Computed values

compound; symmetry; theory; remark; result
Cs2MoF7; C2/c; r²SCAN+U; -; "electron effective mass mn* (density of states) 22 m0; conduction-band effective DOS at 300 K 2.6e+21 cm^-3; E(next same-spin CB) − E(lowest CB) 0.00 eV; ΔE from CBM to opposite-spin CBM 0.59 eV; mdh* 20 m0; effective density of states in the valence band at 300 K 2.3e+21 cm^-3"
VCrMn2; Fm-3m; r2SCAN meta-GGA; may be wrong, to judge by measurements; "Curie point Tc 2990 K; magnetic transition temperature (MFA) 3800 K; Weiss temperature θW -5460 K; magnon bandwidth W 882 meV"
alpha-antimony telluride; -; r²SCAN+rVV10; -; "F_vib including zero-point energy at 50 K 15 meV/atom; F_vib including zero-point energy at 100 K 6 meV/atom; F_vib including zero-point energy at 200 K -26 meV/atom; F_vib including zero-point energy at 298 K -71 meV/atom; F_vib including zero-point energy at 600 K -252 meV/atom; F_vib including zero-point energy at 1000 K -552 meV/atom"
Mn2CoAl2B2; Cmmm; r2SCAN meta-GGA; -; volume 10.1 Å3/atom